Computed values

amorphous Sn67Ge18Zn9Al6 oxide by r2SCAN+rVV10 (remark: a learned potential made the glass) → phonon entropy at room temperature 2.29 k_B per atom, energy of zero-point motion 71.4 meV per atom
NiAu2Zn (P4mm) by r2SCAN meta-GGA → energy above the convex hull 50 meV per atom, cohesive energy per atom 3.33 eV/atom, DOS at the Fermi level 0.42 per eV per atom, unrenormalised electronic heat capacity coefficient 3.96 mJ/(mol K²), mass per unit volume 14.69 g/cc, energy of formation including the spin-orbit interaction -0.098 eV/atom
FeGa2Al6 intermetallic (P-62m) by r2SCAN meta-GGA → energy above the convex hull 57 meV per atom, cohesive energy per atom 3.59 eV/atom, DOS at the Fermi level 0.23 per eV per atom, unrenormalised electronic heat capacity coefficient 4.86 mJ/(mol K²), mass per unit volume 4.27 g/cc
Co2V3SiO (Fd-3m) by r2SCAN, harmonic → ratio of upper to lower edge energy of the lowest-energy phonon gap with the r2SCAN meta-GGA (taken as 1 if gapless) 1.18, r2SCAN zero-point vibrational energy 54.3 meV per atom, entropy of lattice vibrations at 298 K at the r2SCAN level 142.8 J/(mol K), harmonic ρc_v(298 K) from r2SCAN 3.22 MJ/(m³·K)
La3Au4Zn2 intermetallic (C2/m) by r2SCAN meta-GGA → energy above the convex hull 0.0 meV per atom, cohesive energy per atom 3.96 eV/atom, DOS at the Fermi level 0.70 per eV per atom, unrenormalised electronic heat capacity coefficient 14.76 mJ/(mol K²), mass per unit volume 10.46 g/cc, energy of formation including the spin-orbit interaction -0.822 eV/atom
W4V2C3N3 (P3m1) by PBEsol+DMFT → linear specific heat coefficient γ 7.72 mJ/(mol K²)
Ca2Pd3AgSn4 intermetallic (P-4m2) by r2SCAN meta-GGA → energy above the convex hull 44 meV per atom, cohesive energy per atom 3.83 eV/atom, DOS at the Fermi level 0.42 per eV per atom, unrenormalised electronic heat capacity coefficient 9.9 mJ/(mol K²), mass per unit volume 7.18 g/cc, energy of formation including the spin-orbit interaction -0.587 eV/atom
LaCoIn2 intermetallic (Cmcm) by r2SCAN meta-GGA → energy above the convex hull 152 meV per atom, cohesive energy per atom 3.71 eV/atom, DOS at the Fermi level 0.36 per eV per atom, unrenormalised electronic heat capacity coefficient 3.40 mJ/(mol K²), mass per unit volume 8.07 g/cc